Simulation summary

PET-MAD-S 1.6 (machine-learned potential) gives Rh2ZnGe in P4/mmm an E$_{form}$ of -0.52 eV per atom.
r2SCAN+rVV10 gives SiSb$_2$ in Pbam an E$_{form}$ of 0.10 eV per atom.